We ran DFT (r2SCAN) on monoclinic ZrTi4N (space group C2/c) and found that its bulk modulus K is 135 GPa. When a (110)-oriented surface of orthorhombic MgAlF5 (space group Immm) (terminated by half a plane of F over F and MgAlF2, from the bulk band edges) is calculated with DFT (r2SCAN), the conduction band minimum below the vacuum level is 2.20 eV. When a (100)-oriented surface of orthorhombic CsPbBr3 (space group Cmcm) (4.5 Å thick layer) is calculated with DFT (r2SCAN), the computed E_gap is 3.47 eV. When tetragonal MgGeN2 (space group I-42d) is calculated with DFT (r2SCAN), the phonon contribution to the Helmholtz free energy (T = 50 K) is 83 meV per atom, the phonon contribution to the Helmholtz free energy (T = 100 K) is 82 meV per atom, the phonon contribution to the Helmholtz free energy (T = 200 K) is 77 meV per atom, the phonon contribution to the Helmholtz free energy (T = 298 K) is 65 meV per atom, the phonon contribution to the Helmholtz free energy (T = 600 K) is -2 meV per atom and the phonon contribution to the Helmholtz free energy (T = 1000 K) is -145 meV per atom. When orthorhombic CaInAlS4 (space group Cmcm) is calculated with hybrid DFT (HSE06), the computed direct band gap is 2.54 eV and the bandgap calculated with spin–orbit coupling (SOC) is 2.54 eV. We ran r2SCAN+U on monoclinic Co2P2O7 (space group P2_1/c) (temp. 300 K) and found that its κ_lat is 1.7 W/(m K), its lattice thermal conductivity κ_pure of isotopically pure material is 1.7 W/(m K), its lattice thermal conductivity at a grain size of 100 nm is 1.5 W/(m K), its phonon thermal diffusivity is 0.66 mm²/s and its CV per unit volume is 2.55 MJ/(m³ K). We ran r2SCAN+rVV10 on orthorhombic NaPu2Te3 (space group Immm) and found that its computed band gap in the semiconducting spin channel is 2.12 eV. When orthorhombic Ba3As4 (space group Fdd2) is calculated with r2SCAN+rVV10 shifted to the HSE06 gap, the computed absorption threshold measured from the band-gap energy is 0.31 eV, the direct-transition absorption onset at α = 10 × 10⁴ cm⁻¹ is 1.86 eV, the direct contribution to the absorption coefficient at 589 nm is 22 per μm and the ideal PCE at 0.5 μm absorber thickness (direct transitions only) is 24.5 %.